Simulation summary

Within r2SCAN with HSE06 band edges, In on Ba's site in Ba2In2O5 (space group Ima2) is found to have a donor level (1+/0) above E$_v$ of 2.17 eV and a donor level (1+/0) below E$_c$ of 0.02 eV.
Within r2SCAN+rVV10 with HSE06 band edges, oxygen at the fluorine position in calcium bismuth fluoride (Ca$_2$BiF) (space group P2$_1$/c) (remark: further charges may be stable) is found to have an acceptor level (0/1-) above E$_v$ of 0.22 eV and an acceptor level (0/1-) below E$_c$ of 1.34 eV.
Within DD-RSH-CAM, a hydrogen interstitial defect in strontium tin arsenide (Sr$_3$SnAs$_4$) (space group Pnma) is found to have a transition level (1+/1-) above E$_v$ of 0.59 eV and a transition level (1+/1-) below E$_c$ of 0.59 eV.
Fluorine at the selenium position in Cu$_2$CdGeSe$_2$S$_2$ (space group Fmm2) was studied in HSE06 hybrid DFT, where its transition level (1+/1-) above E$_v$ equals 0.93 eV and its transition level (1+/1-) below E$_c$ equals 0.29 eV.
An indium self-interstitial in calcium indium arsenide (Ca$_3$In$_2$As$_4$) (space group Pnnm) was studied in r2SCAN+rVV10 with HSE06 band edges, where its triple donor level (3+/2+) above E$_v$ equals 0.21 eV, its triple donor level (3+/2+) below E$_c$ equals 0.66 eV, its double donor level (2+/1+) above E$_v$ equals 0.30 eV, its double donor level (2+/1+) below E$_c$ equals 0.57 eV, its donor level (1+/0) above E$_v$ equals 0.87 eV and its donor level (1+/0) below E$_c$ equals 0.01 eV.
Within r2SCAN with HSE06 band edges, Lu vacancy in Lu3Ga5O12 (space group Ia-3d) is found to have a triple acceptor level (2-/3-) above E$_v$ of 2.20 eV and a triple acceptor level (2-/3-) below E$_c$ of 3.01 eV.
Within r2SCAN with HSE06 band edges, dysprosium at the hafnium position in ordered Hf$_{0.875}$Ti$_{0.125}$O$_2$ (space group P1) (site 1a: 0.97 0.99 0.49) (remark: 4f levels left out) is found to have an acceptor level (0/1-) above E$_v$ of 0.85 eV and an acceptor level (0/1-) below E$_c$ of 3.90 eV.
Within HSE06 hybrid DFT, Be on Ga's site next to Be on Ga's site in wurtzite GaN (space group P63mc) (remark: the host may rearrange around Be_Ga–Be_Ga(+1)) is found to have a transition level (1+/1-) above E$_v$ of 0.61 eV and a transition level (1+/1-) below E$_c$ of 2.59 eV.
O vacancy in LaAlO3 (space group Cmcm) (site 8f at 0 0.31 0.09) was studied in HSE06 hybrid DFT, where its double donor level (2+/1+) above E$_v$ equals 2.83 eV, its double donor level (2+/1+) below E$_c$ equals 3.26 eV, its donor level (1+/0) above E$_v$ equals 3.78 eV, its donor level (1+/0) below E$_c$ equals 2.30 eV, its acceptor level (0/1-) above E$_v$ equals 5.82 eV and its acceptor level (0/1-) below E$_c$ equals 0.27 eV.
Within HSE06 hybrid DFT, a tantalum self-interstitial in corundum-type Mg$_4$Ta$_2$O$_9$ (space group P-3c1) is found to have a transition level (4+/3+) above E$_v$ of 3.70 eV, a transition level (4+/3+) below E$_c$ of 2.34 eV, a triple donor level (3+/2+) above E$_v$ of 4.08 eV and a triple donor level (3+/2+) below E$_c$ of 1.96 eV.
Within r2SCAN+rVV10 with HSE06 band edges, chlorine at the sulfur position in cadmium sulfide (CdS) (space group P6$_3$mc) (Wyckoff site 2b, x = 1/3, y = 2/3, z = 0.44) is found to have a donor level (1+/0) above E$_v$ of 2.15 eV and a donor level (1+/0) below E$_c$ of 0.03 eV.
Carbon at the oxygen position in Pb(OH)I (space group Pnma) was studied in r2SCAN with HSE06 band edges, where its transition level (4+/3+) above E$_v$ equals 0.20 eV, its transition level (4+/3+) below E$_c$ equals 3.49 eV, its triple donor level (3+/2+) above E$_v$ equals 0.69 eV, its triple donor level (3+/2+) below E$_c$ equals 2.99 eV, its double donor level (2+/1+) above E$_v$ equals 1.54 eV and its double donor level (2+/1+) below E$_c$ equals 2.14 eV.
Within PBE0, a defect pair of an oxygen-site vacancy and strontium at the zirconium position in baddeleyite (ZrO$_2$) (remark: at or just beyond a band edge in HSE06) is found to have a triple acceptor level (2-/3-) above E$_v$ of 5.66 eV and a triple acceptor level (2-/3-) below E$_c$ of 0.31 eV.
Within HSE06 hybrid DFT, Se vacancy in In4Se3 (space group Pnnm) (site 4g at 0.34 0.42 0) (remark: further charges may be stable) is found to have a transition level (2+/0) above E$_v$ of 0.14 eV and a transition level (2+/0) below E$_c$ of 0.46 eV.
Within r2SCAN with HSE06 band edges, magnesium at the lutetium position in Fr$_3$Lu(PO$_4$)$_2$ (space group P-3m1) (remark: further charges may be stable) is found to have an acceptor level (0/1-) above E$_v$ of 1.67 eV and an acceptor level (0/1-) below E$_c$ of 4.41 eV.
Nitrogen at the tellurium position in barium telluride (BaTe$_3$) (space group P-42$_1$m) (4e site (0.2, 0.7, 0.5)) was studied in r2SCAN+rVV10 with HSE06 band edges, where its donor level (1+/0) above E$_v$ equals 0.21 eV, its donor level (1+/0) below E$_c$ equals 1.28 eV, its acceptor level (0/1-) above E$_v$ equals 0.66 eV and its acceptor level (0/1-) below E$_c$ equals 0.84 eV.
Within HSE06 hybrid DFT, a barium-site vacancy in BaPd(SO$_4$)$_2$ (space group C2/m) (remark: further charges may be stable) is found to have a double acceptor level (1-/2-) above E$_v$ of 1.40 eV and a double acceptor level (1-/2-) below E$_c$ of 1.93 eV.
Within HSE06 hybrid DFT, vanadium at the magnesium position in wurtzite MgSe (space group P6$_3$mc) is found to have a donor level (1+/0) above E$_v$ of 1.76 eV and a donor level (1+/0) below E$_c$ of 1.92 eV.
Niobium at the hafnium position in ordered Hf$_{0.875}$Zr$_{0.125}$O$_2$ (space group P1) (site 1a: 0.02 0.02 0.5) was studied in DD-RSH-CAM, where its donor level (1+/0) above E$_v$ equals 4.10 eV, its donor level (1+/0) below E$_c$ equals 2.85 eV, its acceptor level (0/1-) above E$_v$ equals 4.72 eV and its acceptor level (0/1-) below E$_c$ equals 2.23 eV.
Within r2SCAN+rVV10 with HSE06 band edges, Se on Te's site in Y2TeSe2 (space group Immm) is found to have a donor level (1+/0) above E$_v$ of 0.04 eV and a donor level (1+/0) below E$_c$ of 2.10 eV.
Within r2SCAN with HSE06 band edges, carbon at the oxygen position in La$_3$BO$_3$N$_2$ (space group Pnma) (4c site (0.4, 0.25, 0.42)) is found to have a double donor level (2+/1+) above E$_v$ of 0.62 eV, a double donor level (2+/1+) below E$_c$ of 1.53 eV, a donor level (1+/0) above E$_v$ of 1.34 eV, a donor level (1+/0) below E$_c$ of 0.81 eV, an acceptor level (0/1-) above E$_v$ of 1.41 eV and an acceptor level (0/1-) below E$_c$ of 0.74 eV.
Within r2SCAN with HSE06 band edges, F vacancy in YF3 (space group P63/m) is found to have a donor level (1+/0) above E$_v$ of 7.31 eV, a donor level (1+/0) below E$_c$ of 3.12 eV, an acceptor level (0/1-) above E$_v$ of 8.46 eV and an acceptor level (0/1-) below E$_c$ of 1.97 eV.
Within HSE06 hybrid DFT, Si on Al's site in Al2SiTe (space group I-42d) (remark: further charges may be stable) is found to have a transition level (1+/1-) above E$_v$ of 1.32 eV and a transition level (1+/1-) below E$_c$ of 0.26 eV.
Within HSE06 hybrid DFT, Bi vacancy in Bi2GeS4 (space group R-3m) (remark: By its imaginary polar vibration the perfect crystal would distort at 0 K, and these numbers are for the undistorted form) is found to have a transition level (3+/3-) above E$_v$ of 0.46 eV and a transition level (3+/3-) below E$_c$ of 0.76 eV.